Task: estimate the r2SCAN, harmonic, at constant volume result for the lutetium nickel gallium germanide Lu₂Ni₂GaGe₃ (Amm2, #38).
Answer: r²SCAN-calculated harmonic lattice heat capacity Cv at 298 K 188.8 J/(mol K)

Task: estimate the PBEsol+DMFT result for intermetallic Zr₃Ir₆Fe₂Co (C2/m, #12).
Answer: γ 95.47 mJ/(mol K²)

Q: What does r2SCAN give for intermetallic CrMn₂Ru₃ (C2/c, #15)?
A: The hull distance is 126 meV/atom, the cohesive energy is 4.78 eV per atom, the Fermi-level density of states is 1.01 per eV per atom, the unrenormalized Sommerfeld coefficient γ0 is 14.34 mJ/(mol K²) and the ρ is 9.55 g/cm³.

Task: estimate the PBEsol+DMFT result for Co4ZrTaSi4 (Cmmm).
Answer: γ 12.08 mJ/(mol K²)

Task: estimate the r2SCAN result for the niobium aluminum nitride Nb₃AlN (Cmcm, #63).
Answer: hull distance 49 meV/atom, cohesive energy 6.30 eV per atom, Fermi-level density of states 0.49 per eV per atom, unrenormalized Sommerfeld coefficient γ0 5.75 mJ/(mol K²) and ρ 7.23 g/cm³

Task: estimate the r2SCAN result for BaHg4F12 (Im-3m).
Answer: hull distance 36 meV/atom, cohesive energy 2.73 eV per atom, Fermi-level density of states 0.29 per eV per atom, unrenormalized Sommerfeld coefficient γ0 11.6 mJ/(mol K²), ρ 5.74 g/cm³ and formation energy per atom including spin-orbit coupling -1.879 eV per atom

Q: What does r2SCAN give for intermetallic Ti₂Mn (I4/mmm, #139)?
A: The hull distance is 25 meV/atom, the cohesive energy is 4.26 eV per atom, the Fermi-level density of states is 0.68 per eV per atom, the unrenormalized Sommerfeld coefficient γ0 is 4.80 mJ/(mol K²) and the ρ is 5.66 g/cm³.

Q: What does PET-OMAD-S (machine-learned potential) give for GaAl2PSb2 (P3m1)?
A: The softest optical mode frequency at q = 0 (negative if unstable) is 41.47 cm^-1, the orientation-averaged linear thermal expansion coefficient αL(300 K) is 4.174 10⁻⁶/K, the α⊥c(300 K) is 4.124 10⁻⁶/K, the αc at 300 K is 4.274 10⁻⁶/K, the macroscopic Grüneisen parameter at 300 K is 0.496 and the heat capacity at 300 K under constant pressure is 136.02 J/(mol K).

Task: estimate the r2SCAN result for AgMgP2O7 (C2).
Answer: Cv(50 K) 30 J/(mol K), Cv(100 K) 75 J/(mol K), Cv(200 K) 142 J/(mol K), Cv(298 K) 182 J/(mol K), Cv(600 K) 238 J/(mol K) and Cv(1000 K) 260 J/(mol K)

Task: estimate the r2SCAN+U result for MnSe2O5 (C2/c).
Answer: Cv(50 K) 37.6 J/(mol K), Cv(100 K) 80.8 J/(mol K), Cv(200 K) 129.6 J/(mol K), Cv(298 K) 155.2 J/(mol K), Cv(600 K) 184.8 J/(mol K) and Cv(1000 K) 193.6 J/(mol K)

Q: What does r2SCAN give for intermetallic Y₃Ir₂ (P-3m1, #164)?
A: The hull distance is 14 meV/atom, the cohesive energy is 6.15 eV per atom, the Fermi-level density of states is 0.54 per eV per atom, the unrenormalized Sommerfeld coefficient γ0 is 6.40 mJ/(mol K²), the ρ is 9.19 g/cm³ and the formation energy per atom including spin-orbit coupling is -0.809 eV per atom.

Task: estimate the r2SCAN+rVV10 result for the silver magnesium tin telluride AgMgSn₂Te₄ (P2/m, #10).
Answer: hull distance 31 meV/atom, cohesive energy 3.14 eV per atom, Fermi-level density of states 0.20 per eV per atom, unrenormalized Sommerfeld coefficient γ0 3.68 mJ/(mol K²), ρ 6.50 g/cm³ and formation energy per atom including spin-orbit coupling -0.392 eV per atom

Q: What does r2SCAN give for intermetallic TiNb (P4/nmm, #129)?
A: The hull distance is 45 meV/atom, the cohesive energy is 5.51 eV per atom, the Fermi-level density of states is 1.31 per eV per atom, the unrenormalized Sommerfeld coefficient γ0 is 6.20 mJ/(mol K²) and the ρ is 6.59 g/cm³.
Experimentally, Ti0.5Nb0.5 (alloy, Im-3m) has a Sommerfeld coefficient of 10.66 mJ/(mol K²) (normal state, low-temperature specific heat).

Q: What does PBEsol+DMFT give for intermetallic Ni₇Pb (P-6m2, #187)?
A: The γ is 108.32 mJ/(mol K²).

Q: What does r2SCAN give for ordered Cd₀.₂₅Zn₀.₇₅O (Pmn2₁, #31)?
A: The entropy of lattice vibrations at 50 K is 4.8 J/(mol K), the entropy of lattice vibrations at 100 K is 14.8 J/(mol K), the entropy of lattice vibrations at 200 K is 32.8 J/(mol K), the entropy of lattice vibrations at 298 K is 47.8 J/(mol K), the entropy of lattice vibrations at 600 K is 78.8 J/(mol K) and the entropy of lattice vibrations at 1000 K is 103.4 J/(mol K).

Task: estimate the r2SCAN result for Fe5Rh4Ir (P4/mmm).
Answer: hull distance 12 meV/atom, cohesive energy 5.44 eV per atom, Fermi-level density of states 0.84 per eV per atom, unrenormalized Sommerfeld coefficient γ0 19.9 mJ/(mol K²), ρ 10.91 g/cm³ and formation energy per atom including spin-orbit coupling -0.213 eV per atom

Q: What does PBEsol+DMFT give for the manganese vanadium boride MnVB₆ (Cm, #8)?
A: The γ is 15.328 mJ/(mol K²).

Q: What does PBEsol+DMFT give for the titanium molybdenum tantalum silicide TiMo₂TaSi₄ (Pmm2, #25)?
A: The γ is 10.016 mJ/(mol K²).

Task: estimate the r2SCAN+U result for MnSr₂O₃F (P4/nmm, #129).
Answer: entropy of lattice vibrations at 50 K 11.2 J/(mol K), entropy of lattice vibrations at 100 K 46.9 J/(mol K), entropy of lattice vibrations at 200 K 116.9 J/(mol K), entropy of lattice vibrations at 298 K 172.2 J/(mol K), entropy of lattice vibrations at 600 K 283.5 J/(mol K) and entropy of lattice vibrations at 1000 K 369.6 J/(mol K)

Task: estimate the r2SCAN result for the strontium palladium germanide Sr₄Pd₃Ge (Pmm2, #25).
Answer: hull distance 43 meV/atom, cohesive energy 3.54 eV per atom, Fermi-level density of states 0.47 per eV per atom, unrenormalized Sommerfeld coefficient γ0 8.88 mJ/(mol K²) and ρ 5.43 g/cm³

Task: estimate the r2SCAN result for intermetallic Fe₂NiAl (P4/mmm, #123).
Answer: hull distance 82 meV/atom, cohesive energy 4.65 eV per atom, Fermi-level density of states 0.71 per eV per atom, unrenormalized Sommerfeld coefficient γ0 6.68 mJ/(mol K²) and ρ 6.93 g/cm³

Task: estimate the r2SCAN+rVV10 result for ordered WSe₁.₅S₀.₅ (P-6m2, #187).
Answer: entropy of lattice vibrations at 50 K 6.9 J/(mol K), entropy of lattice vibrations at 100 K 24.6 J/(mol K), entropy of lattice vibrations at 200 K 59.4 J/(mol K), entropy of lattice vibrations at 298 K 85.2 J/(mol K), entropy of lattice vibrations at 600 K 135.0 J/(mol K) and entropy of lattice vibrations at 1000 K 172.5 J/(mol K)

Q: What does PBEsol+DMFT give for the hafnium niobium tungsten carbide Hf₂Nb₂WC₅ (R3m, #160)?
A: The γ is 6.37 mJ/(mol K²).

Q: What does r2SCAN give for Pd₂In co-doped with Ag (6 of 16 Pd sites) and Zn (4 of 8 In sites) (remark: it fails the test of stability)?
A: The relative formation volume is -7.01 %, the heat of formation is -0.379 eV/atom and the E(compound) − E(competing phases) is 0.065 eV/atom.